{"formula": "CoNi2Zn", "sg": "P4/mmm", "case": "(110) surface, 3.6 Å film", "xc": "DFT-PBEsol", "magnetic moment [μB per atom]": 0.7}